MACE-MPA-0 (machine-learned potential) predicts that cubic indium gallium oxide In3GaO (space group Pm-3m) has a lowest optical phonon at the zone centre (negative if imaginary) of 53.19 cm⁻¹.
PET-OMat-S+D3(BJ) (machine-learned potential) predicts that triclinic AsCl2Br (space group P1) (at 4 GPa) has a lowest optical phonon at the zone centre (negative if imaginary) of 77.70 cm⁻¹.
PET-OMat-S (machine-learned potential) gives MgZrAuAg (space group F-43m) a lowest optical phonon at the zone centre (negative if imaginary) of 77.20 cm⁻¹.
GGA-PBEsol gives cubic cesium rubidium aluminum chloride Cs2RbAlCl6 (space group Fm-3m) a lowest optical phonon at the zone centre (negative if imaginary) of -29.32 cm⁻¹, a mean electronic relative permittivity of 2.737, a long-wavelength refractive index (mean over directions) of 1.654 and a birefringence (extraordinary less ordinary index) of 0.000.
HSE predicts that tetragonal intermetallic CaPt2Sn (space group P4/mmm) has a lowest optical phonon at the zone centre (negative if imaginary) of 44.32 cm⁻¹.
MACE-MPA-0 (machine-learned potential) predicts that orthorhombic hafnium vanadium oxide HfVO4 (space group Pmmm) has a lowest optical phonon at the zone centre (negative if imaginary) of -247.2 cm⁻¹.
PET-OMat-S (machine-learned potential) predicts that monoclinic intermetallic Y2Co2RhSn (space group C2/m) (on the lattice of Y2Co2RhGe) has a lowest optical phonon at the zone centre (negative if imaginary) of 59.16 cm⁻¹.
r²SCAN predicts that trigonal Ga3InN3As (space group P3m1) has a lowest optical phonon at the zone centre (negative if imaginary) of 35.71 cm⁻¹.